Calculated properties

Within HSE06 hybrid DFT, ZnTi2O10P2 in Fdd2, no. 43 is found to have a theoretical energy band gap of 4.71 eV.
indium(III) telluride in Imm2, no. 44 (at the r2SCAN+rVV10 geometry) was studied in HSE06 hybrid DFT, where its theoretical energy band gap equals 0.93 eV. When In2Te3 (sphalerite, F-43m) is measured, the band gap is 1.04 eV.
Within HISS, In2MnZr2S6 in C2/m (remark: not the ground state) is found to have a theoretical energy band gap of 1.40 eV.
Sn2SSeTe2 in C2, no. 5 was studied in DFT (PBEsol), where its theoretical energy band gap equals 0.47 eV.
MnRb2GeCl6 in Fm-3m, no. 225 was studied in HSE06 hybrid DFT, where its theoretical energy band gap equals 3.43 eV.
Hg2Au2Mg3Sb4 in P-3m1, no. 164 was studied in HSE06 hybrid DFT, where its theoretical energy band gap equals 0.00 eV.
Within HSE06 hybrid DFT, CoMnGaSe4 in P4122 is found to have a theoretical energy band gap of 0.24 eV.
CoCaS2O8 in C2/m, no. 12 (ε = +1% along [100], all other strain components zero) was studied in evGW@r2SCAN, where its theoretical energy band gap equals 7.97 eV.